First-principles data

- B2 OsHf, (110) facet, 6.8-Å-thick slab: PBEsol mean distance to the nearest neighbour 2.740 Å, distance between the film's outermost nuclei 4.573 Å, shortest distance between two atoms 2.689 Å